Calculated properties

r²SCAN gives NiAuBi (space group F-43m) an energy above the hull (EAH) of 68 meV atom⁻¹, an E_coh per atom of 3.39 eV/atom, a N(EF) of 0.43 per eV per atom, a band-structure Sommerfeld coefficient γ_band of 3.03 mJ/(mol K²), a density of 13 g/cm3 and a ΔHf (incl. SOC) of 0.124 eV/atom.
r²SCAN, harmonic predicts that Y4AsTe3 (space group Cmmm) has a ratio of the frequencies just above and just below the lowest phonon gap in r2SCAN (1 for a gapless spectrum) of 1, a ZPVE (r²SCAN) of 23.0 meV atom⁻¹ and a lattice vibrational entropy (r2SCAN, T = 298 K) of 323.2 J/(mol K).
PBEsol+DMFT predicts that IrNiSi (space group P4/nmm, No. 129) has a linear specific heat coefficient γ of 7.260 mJ/(mol K²).
PBEsol+DMFT predicts that Ti2VMoSe8 (space group Cm, No. 8) has a linear specific heat coefficient γ of 49.18 mJ/(mol K²).
PBEsol+DMFT gives Nb2TaC3 (space group Immm, No. 71) a linear specific heat coefficient γ of 4.752 mJ/(mol K²).
PET-OMAD-S (machine-learned potential) predicts that L21 ZrCu2In (external pressure of 6 GPa) has a lowest zone-centre optic mode frequency (negative when imaginary) of 145.6 cm^-1, a coefficient of linear expansion at 300 K averaged over the three principal axes of 11.82 10⁻⁶/K, a thermodynamic Grüneisen parameter γth at 300 K of 2.023, a constant-pressure heat capacity (Cp) at 300 K of 97.24 J/(mol K) and an absolute entropy at 298.15 K of 141.92 J/(mol K).
r²SCAN gives BaCuAu (space group P-6m2, No. 187) an energy above the hull (EAH) of 58 meV atom⁻¹, an E_coh per atom of 3.59 eV/atom, a N(EF) of 0.34 per eV per atom, a band-structure Sommerfeld coefficient γ_band of 2.43 mJ/(mol K²), a density of 8.32 g/cm3 and a ΔHf (incl. SOC) of -0.468 eV/atom.
r²SCAN gives Ti4WC5 (space group R-3m, No. 166) an energy above the hull (EAH) of 48 meV atom⁻¹, an E_coh per atom of 7.27 eV/atom, a N(EF) of 0.20 per eV per atom, a band-structure Sommerfeld coefficient γ_band of 4.6 mJ/(mol K²), a density of 7.11 g/cm3 and a ΔHf (incl. SOC) of -0.790 eV/atom.